First-principles data

We ran PET-MAD-S 1.6 (machine-learned potential) on the (001) surface of Mg5Rh6Cu [Immm] (13.0 Å film) and found that its surface formation energy is 1.79 J m-2.

We ran r2SCAN+rVV10 on the (100) surface of SiPF7 [P1] and found that its surface formation energy is 0.11 J m-2.

When AlB31N32 (110) [P-43m] is calculated with r2SCAN, the surface formation energy is 2.81 J m-2.

When the (112) surface of MgCdSe2 [P-4m2] (ending in MgCdSe2 over MgCdSe2) is calculated with r2SCAN+rVV10, the surface formation energy is 0.56 J m-2.

We ran HSE06 on the (10-11) surface of Mn3Ge [P63/mmc] (15.0 Å film) (remark: doubtful: it includes the strain energy of another functional's geometry) and found that its surface formation energy is 1.13 J m-2.

We ran HSE06 on MgPb3S3Se (010) [Cm] (6.1 Å slab) and found that its surface formation energy is 0.50 J m-2.

When the (001) surface of alpha-VO(TeO3) [P21/c] (ending in O over OTe) is calculated with r2SCAN+U, the surface formation energy is 0.53 J m-2.

We ran HSE06 on CdO (110) [I4/mcm] (10.8 Å slab) and found that its surface formation energy is 0.64 J m-2. In experiments on CdO (Fm-3m), the mean surface energy is 0.5 J/m² (rough surface enthalpy from heat of dissolution of powder, heat of solution calorimetry).

When the (111) surface of monoclinic ScOF [P21/c] is calculated with r2SCAN, the surface formation energy is 0.95 J m-2.

When NaCuSi (010) [Pnma] is calculated with r2SCAN, the surface formation energy is 0.67 J m-2.

When NaSc2S3 (0001) [P-3m1] is calculated with r2SCAN, the surface formation energy is 0.69 J m-2.

When Zr8Bi (001) [I4/mmm] (4.2 Å slab) is calculated with HSE06 (remark: doubtful: it includes the strain energy of another functional's geometry), the surface formation energy is 1.40 J m-2.

When CaSc2O4 (001) [Pnma] (terminated by O over O and Ca) is calculated with r2SCAN, the surface formation energy is 1.24 J m-2.

We ran r2SCAN on the (100) surface of Cs3Sb2(NO3)3F6 [C2/c] (ending in O over O and CsNF) and found that its surface formation energy is 0.15 J m-2.

When ZrRu2Si2 (100) [I4/mmm] (8.1 Å slab) is calculated with HISS (remark: doubtful: it includes the strain energy of another functional's geometry), the surface formation energy is 2.84 J m-2.

We ran PET-OMat-S (machine-learned potential) on the (11-20) surface of CuZnAs [P63mc] (4.1 Å film) and found that its surface formation energy is 0.34 J m-2.

We ran HSE06 on MnNi2 (001) [I4_1/amd] (5.4 Å slab) (remark: doubtful: it includes the strain energy of another functional's geometry) and found that its surface formation energy is 1.42 J m-2.

When Bi3S4Cl (30-1) [P2_1/m] is calculated with r2SCAN, the surface formation energy is 0.20 J m-2.

We ran OFR2 on YSc2CuAl3Ge2 (010) [Amm2] (17.7 Å slab) (remark: doubtful: it includes the strain energy of another functional's geometry) and found that its surface formation energy is 1.24 J m-2.

When Sr7PdGa16Te16Se16 (100) [C2] is calculated with r2SCAN, the surface formation energy is 0.23 J m-2.

We ran r2SCAN on the (010) surface of MgAl2Ti3O10 [Cm] and found that its surface formation energy is 1.10 J m-2.

We ran r2SCAN on Y2TeO6 (010) [P2_12_12_1] and found that its surface formation energy is 1.32 J m-2.

When PdS2O7 (12-1) [P2_1/c] (terminated by a half layer of O over 2 O, a half layer of O and SO2) is calculated with r2SCAN, the surface formation energy is 0.35 J m-2.

We ran r2SCAN on BaPt3 (10-10) [R-3m] (6.6 Å slab) and found that its surface formation energy is 1.49 J m-2.

We ran r2SCAN on the (10-11) surface of Mg3Pt [P63/mmc] and found that its surface formation energy is 1.00 J m-2.

When the (310) surface of Co4N [Pm-3m] is calculated with r2SCAN, the surface formation energy is 1.95 J m-2.

We ran LAK on the (110) surface of Na2LiRhH6 [Fm-3m] (10.2 Å film) (remark: doubtful: it includes the strain energy of another functional's geometry) and found that its surface formation energy is 0.59 J m-2.

When the (110) surface of Cs2HfO3 [Cmcm] is calculated with r2SCAN, the surface formation energy is 0.33 J m-2.

When YCuI4 (100) [C2/m] is calculated with r2SCAN+D4, the surface formation energy is 0.12 J m-2.

When HfNb2C3 (001) [I4/mmm] is calculated with r2SCAN, the surface formation energy is 1.62 J m-2.

When CaCu3S3 (11-26) [R-3] is calculated with r2SCAN, the surface formation energy is 0.48 J m-2.

We ran r2SCAN on NaMgPt6Ag2B2 (10-11) [P6/mmm] and found that its surface formation energy is 1.32 J m-2.